Calculated properties

Gd2NiZn3 [Pmm2] by DFT-PBEsol → cell volume per atom 18.9 A^3/atom
Au3AlBi [P-1] by DFT-r2SCAN → cell volume per atom 21.1 A^3/atom